HfCrBaO6 (#2) | PET-MAD, harmonic, at constant volume, on a structure that the potential relaxed and DFT didn't | harmonic heat capacity at 298 K by a learned potential 169.2 J/(mol K)